Calculations on C2H4K2N2O5 in P2_1/c, No. 14 with r²SCAN+rVV10 yield an average QTAIM atomic volume of K of 19.0 Å³, an average QTAIM atomic volume of C of 6.4 Å³, an average QTAIM atomic volume of O of 16.9 Å³, an average QTAIM atomic volume of N of 9.8 Å³ and an average QTAIM atomic volume of H of 3.9 Å³.

Calculations on Sr2Ga2SiO7 in P2_1, No. 4 with r²SCAN (remark: signs depend on the cell's orientation) yield a piezoelectric charge constant (d34) of 0.9 pC/N and a piezoelectric charge constant (d36) of 4.8 pC/N.